crystal  symmetry  method  Sommerfeld coefficient γ [mJ/(mol K²)]
Sc4Mg3Cu  P4/mmm, #123  PBEsol with the coupling to phonons  27.41